crystal & symmetry & case & functional & remark & result & expt. \\
\hline
film of cubic PbTe(100) on cubic ScPdSb(100) & - & - & r2SCAN+rVV10 & - & work of separation 1.37 J/m²; shortest distance across 2.84 Å; interface dipole -0.289 eV & - \\
AlInO3 & P63/mmc & H at an interstitial site & the study of a defect (r2SCAN, against HSE06's band edges) & - & defect's formation energy in mid-gap, under the growth that favours it 0.67 eV & - \\
NpTl2Li2Se4 & C2/m & - & r2SCAN+rVV10 & - & volume 26 Å³ per atom & - \\
LiCsF2 & C2/c & - & r2SCAN meta-GGA & - & highest polar longitudinal frequency 588 cm-1 & - \\
TcCeSrN4 & P21/m & - & r2SCAN shifted to the HSE06 gap & - & refractive index at long wavelengths 2.52; electronic permittivity 6.37; refractive index at 589 nm 2.83; birefringence at long wavelengths 0.214; birefringence at 589 nm 0.695; onset of direct absorption at 1 per μm 1.90 eV & - \\
ZnMnLa2As2O2 & P-4m2 & - & r2SCAN meta-GGA & - & volume 19 Å³ per atom & - \\
FeTiN & P4/nmm & spiral magnetic structure, 90° turn angle & HSE06 hybrid DFT & - & computed band gap 0.0 eV & - \\
Mn6SiO8 & I-4 & - & r2SCAN+U & - & density 4.12 g/cm³; energy above competing phases 180 meV/atom & - \\
Tm2MgGe2 & P4/mbm & (100) surface, ending in half a plane of Mg over Ge & r2SCAN meta-GGA & - & surface energy 1.3 J/m² & - \\
CoSbTe & P2/m & - & r2SCAN meta-GGA & - & shear modulus 65.5 GPa; Young's modulus 160 GPa; Poisson ratio 0.22; density 8.14 g/cm³; hydrostatic bulk modulus 95.7 GPa; universal anisotropy index 0.46 & CoSbTe (marcasite type, Pnnm): density 8.11 g/cm³ (298 K, X-ray density) \\
In4Nb2Ca & I4/mmm & - & r2SCAN+rVV10 & - & computed band gap 0.0 eV & - \\
Sc5Se5S2 & C2/m & - & r2SCAN meta-GGA & - & density 4.44 g/cm³; energy above competing phases 74 meV/atom; cohesive energy 5.19 eV/atom; states at Fermi level 0.20 per eV per atom & - \\
TiMoCo & Imm2 & - & DFT (PBEsol) & - & bulk modulus 214 GPa & - \\
SrCaAsI & R3m & - & r2SCAN+rVV10 & - & electrons per atom (filled shells, As 4s) 1.8; band centre from the valence band top (filled shells, As 4s) -8.82 eV; electrons per atom (filled shells, As 4p) 5.0; band centre from the valence band top (filled shells, As 4p) -0.68 eV; electrons per atom (filled shells, I 5p) 5.7; band centre from the valence band top (filled shells, I 5p) -3.72 eV & - \\
Li2SeO4·H2O & P21 & - & r2SCAN shifted to the HSE06 gap & - & refractive index at 589 nm (at 51° from a) 1.56; refractive index at 589 nm (at 34° from c) 1.58; refractive index at 589 nm (along b) 1.59 & - \\
Pt2Rh2Y5 & Cmce & - & r2SCAN meta-GGA & - & colour CIELAB (L*) 76; colour CIELAB (a*) 4; colour CIELAB (b*) -1; colour CIELAB (C*) 4 & - \\
Pd3TiSi8 & Pm-3m & using the NiPd3Si8 cell parameters & r2SCAN meta-GGA & - & mean distance to the nearest neighbour 2.454 Å; mean distance from the Ti site to its 8 nearest neighbours 2.481 Å & - \\
C49 HfSi2 & - & +0.5% equibiaxial strain in (010) & HSE06 hybrid DFT & without LO-TO splitting & highest zone-center phonon 443 cm⁻¹ & - \\
PtAuTiMg & F-43m & - & DFT (PBEsol) & without LO-TO splitting & highest zone-center phonon 285 cm⁻¹ & - \\
W2BiKO8 & C2/c & at 600 kelvin & r2SCAN meta-GGA & - & median free path (heat carriers) 0.84 nm; median speed (heat carriers) 1.8 km/s; median lifetime (heat carriers) 0.76 ps & - \\
InAu11Y & C2/m & - & r2SCAN meta-GGA & - & field gradient Vzz (Y) 1.30 ×10²¹ V/m²; field gradient Vzz (In) -7.73 ×10²¹ V/m²; field gradient's asymmetry (In) 0.13; quadrupole coupling size (In) 144 MHz; highest NQR line (In) 24.0 MHz & - \\
AgCuTi4 & P4/mmm & - & r2SCAN meta-GGA & - & computed band gap 0.0 eV & - \\
WNi2 & Immm & +1% biaxial strain in the (001) plane & DFT (PBEsol) & - & volume 12 Å³ per atom & - \\
YNaRb2Br6 & P21/c & - & r2SCAN+rVV10 & - & field gradient Vzz (Rb) -1.19 ×10²¹ V/m²; field gradient's asymmetry (Rb) 0.87; quadrupole coupling size (Rb) 3.83 MHz; highest NQR line (Rb) 2.14 MHz; field gradient Vzz (Na) 0.107 ×10²¹ V/m²; field gradient's asymmetry (Na) 0.93 & - \\
LaPuBr6 & R-3 & - & r2SCAN+rVV10 & - & energy above hull 92 meV/atom; cohesive energy 4.13 eV/atom; density 5.06 g/cm³; formation energy with spin-orbit coupling -2.011 eV/atom & - \\
KLiNb2O6 & R3 & - & DFT (PBEsol) & - & density 3.635 g/cm³; mean distance to the nearest neighbour 1.980 Å; lattice constant a 5.301 Å; lattice constant c 18.46 Å; mean distance from Li to its 6 nearest neighbours 2.466 Å; mean distance from K to its 6 nearest neighbours 2.734 Å & - \\
LaKO2 & R-3m & - & r2SCAN meta-GGA & - & electronic permittivity 3.47; ionic permittivity 14.4; refractive index 1.86; birefringence 0.191; reflectance below the gap 0.091; electronic polarisability 8.01 Å³ per formula unit & - \\
MgZnS2 & P-4m2 & +2% biaxial strain in the (001) plane & r2SCAN meta-GGA & - & strain normal to the (001) plane -2.570 % & - \\
CaCo2ZnGe2 & P-3m1 & - & r2SCAN meta-GGA & - & permittivity at 633 nm (ε1) -2.2; permittivity at 633 nm (ε2) 15 & - \\
Nb5Si3 & I4/mcm & - & r2SCAN meta-GGA & without LO-TO splitting & highest zone-center phonon 413 cm⁻¹ & - \\
Al2O3 & R3m & biaxially strained by +2.4% in the (10-10) plane, cell otherwise fixed & rMS-RPBEl & - & energy relative to the unstrained cell 14.21 meV/atom; mean in-plane stress, positive in tension 10.14 GPa & - \\
CrLiGe2O6 & P21/c & - & r2SCAN+U & - & field gradient Vzz (Li) 0.06 ×10²¹ V/m²; field gradient's asymmetry (Li) 0.90; quadrupole coupling size (Li) 0.058 MHz; highest NQR line (Li) 0.032 MHz; field gradient Vzz (Cr) 1.48 ×10²¹ V/m²; field gradient's asymmetry (Cr) 0.50 & - \\